Calculated properties

* Sr2RuGa (space group R3m), +0.75% biaxial strain in the (0001) plane: PET-MAD-S 1.6 (machine-learned potential) lowest optical phonon at the zone centre (negative if imaginary) 76.92 cm⁻¹
* (10-11) hexagonal La2O3 surface, 8.9 Å thick film: rSCAN surface ionization energy 2.50 eV
* Rb2KAsO4 (space group I-42m): r2SCAN field gradient Vzz (O) 12.0 ×10²¹ V/m², field gradient's asymmetry (O) 0.16, quadrupole coupling size (O) 7.43 MHz, highest NQR line (O) 2.22 MHz
* Ti5Ta2Nb5 (space group C2/m): r2SCAN states at the Fermi level per eV per atom of its element (Ti 3d) 1.29, states at the Fermi level per eV per atom of its element (Ta 5d) 0.97, states at the Fermi level per eV per atom of its element (Nb 4d) 1.03